Simulation summary

Within HSE06+D3, Y4Se3SCl4 [Fmm2, #42] is found to have a mean bond length at the Se site for 4-fold coordination of 2.835 Å.